Compound; Symmetry; Functional; Result
LiSbF6; R-3; DFT (PBE); "unit cell volume (hexagonal axes) 369.4 Å³; number of formula units Z 3"
CuZrF₆; I4/mmm; r2SCAN meta-GGA; "conventional cell volume 261.1 Å³; number of formula units Z 2"